BaGaAlTe4 (space group P4/nbm, No. 125), Mg_Ga defect, in the growth that favours it most by r²SCAN+rVV10 with HSE06 band edges (remark: further charges may be stable) -> formation energy with Fermi level in mid gap 0.53 eV
MgGa2SeSTe2 (space group P1) by GGA-PBEsol -> formation energy -0.62 eV per atom
Na2Ca2C3O9 (space group Amm2), B substituting for C (site 1 of 2), 1 in 6 by r²SCAN+rVV10 -> net spin moment of the cell 1 μB, largest spin moment on one atom 0.315 μB
C17H12BrFN2O2 (space group P-1, No. 2) by r²SCAN+rVV10 shifted to the HSE06 gap -> refractive index at 589 nm (at 42° from a) 1.72, refractive index at 589 nm (at 44° from b) 1.90, refractive index at 589 nm (at 39° from c) 2.29
La2PuO6 (space group Immm, No. 71) by r2SCAN meta-GGA -> calculated least direct gap 0.48 eV, calculated band gap with spin-orbit coupling 0.32 eV
Rb2Mg2S3 (space group C2/m, No. 12) by derived from AMSET without the carriers' screening of phonons (r²SCAN's bands fitted to HSE06's, with spin-orbit coupling), and from the phonons' Boltzmann equation (r²SCAN) -> peak figure of merit with holes at 600 K for the lattice scaled from 300 K 0.109
CaNi2RhGa4 (space group R-3m) by r2SCAN meta-GGA -> width of hyperbolic range 0.00 eV, mean interband ε2 from 800 to 2500 nm 30
TiWO4 (space group Cmmm, No. 65) by r²SCAN+U -> field gradient Vzz (Ti) -3.13 ×10²¹ V/m², field gradient's asymmetry (Ti) 0.64, quadrupole coupling size (Ti) 18.7 MHz, highest NQR line (Ti) 3.83 MHz, field gradient Vzz (W) -26.6 ×10²¹ V/m², field gradient's asymmetry (W) 0.64
InAlGa2TeSe3 (space group Cm), -0.8% biaxial strain in the (100) plane by rVV10 -> lowest optical phonon at the zone centre (negative if imaginary) 44.07 cm⁻¹
Sr3AlSb3 (space group Cmce, No. 64), V_Sr defect, site 8f at 0 0.19 0.15 by r²SCAN+rVV10 with HSE06 band edges (remark: further charges may be stable) -> transition level above valence band (-1/-2) 0.39 eV, transition level below conduction band (-1/-2) 0.63 eV
Ba2ZnSn2 (space group C2/m) by r2SCAN meta-GGA -> mean Bader basin volume (Ba) 30.6 Å³, mean Bader basin volume (Zn) 23.6 Å³, mean Bader basin volume (Sn) 40.8 Å³
MgPt2Zn2Ga2 (space group R-3m, No. 166) by r2SCAN meta-GGA -> electrons per atom (filled shells, Ga 4p) 2.8, band centre from the Fermi level (filled shells, Ga 4p) -3.78 eV
Ti2Ir3Zn2 (space group C2/m, No. 12) by r2SCAN meta-GGA -> mean Bader basin volume (Ti) 8.9 Å³, mean Bader basin volume (Ir) 20.4 Å³, mean Bader basin volume (Zn) 12.5 Å³
CoNiPt (space group Imm2, No. 44) by r2SCAN meta-GGA -> mean Bader charge (Co) 0.46 e, mean Bader charge (Ni) 0.18 e, mean Bader charge (Pt) -0.64 e
AlWO4 (space group Cmmm, No. 65) by r²SCAN+U -> hole mass (along c) 0.76 m_e, hole mass (along b) 13 m_e, hole mass (along a) 40 m_e
wurtzite ZnO (space group P63mc), N on O's site next to interstitial H by PBE0 (remark: N_O–H_i(+4) may not be converged; the host may rearrange around N_O(+3)) -> binding energy (positive if they attract) (N_O(+3) + H_i(+1) → N_O–H_i(+4)) -1.03 eV
Ba2PdAuP2 (space group P-6m2), at 2 GPa by HSE06 hybrid DFT -> lowest optical phonon at the zone centre (negative if imaginary) 63.70 cm⁻¹
CaWSbO6 (space group C2/c) by r²SCAN+U -> sizes of spin moments (with spin-orbit coupling, W) 0.41 μB
Zn5S2Se2Te (space group R3m, No. 160) by GGA-PBEsol -> volume 22.1 Å³ per atom
zinc-blende magnesium sulfide by a model fitted to full electron-phonon transport (PBEsol, on bands fitted to HSE06's) -> best power factor with electrons, as a mean over directions, by a model fitted to full matrix elements 4.4 μW/(cm K²)
B2 ScPt by r2SCAN meta-GGA -> elastic constant (C11) 193 GPa, elastic constant (C12) 130 GPa, elastic constant (C44) 53.1 GPa
RbLa4InTe4 (space group P2/m, No. 10) by GGA-PBEsol -> bulk modulus 39 GPa
AlGeO3 (space group P-31m, No. 162), Cl_O defect by HSE06 hybrid DFT (remark: further charges may be stable) -> transition level above valence band (+1/-1) 3.60 eV, transition level below conduction band (+1/-1) 1.44 eV
ScTi3In3 (space group P63/m), (10-10) surface, 14.2 Å film by r²SCAN+D3(BJ)-ATM -> work function 3.68 eV